First-principles data

- In2AlGaS4 (#8): PET-MAD-S 1.6 (machine-learned potential) cell volume V 388.4 Å³, number of atoms in the cell 16
- PbZnS2 (#166): GGA-PBEsol cell volume V (hexagonal axes) 243.4 Å³, number of atoms in the cell 12
- TaNbAsP (#8): GGA-PBE cell volume V 402.8 Å³, number of formula units Z 6
- YOsGe3 (I4mm): LDA cell volume V (Z = 2) 184.2 Å³
- Hf3Co6Si2 (#229): r²SCAN cell volume V (44 atoms) 585.2 Å³, volume per atom 13.30 Å³
- Ca2Pt3Sn (#191): r²SCAN cell volume V 270.4 Å³, number of formula units Z 2
- MgRh2Ge (#225): r²SCAN cell volume V (16 atoms) 221.6 Å³, volume per atom 13.85 Å³
- In2SnTe (#122): r²SCAN+rVV10 cell volume V 575.8 Å³, number of formula units Z 4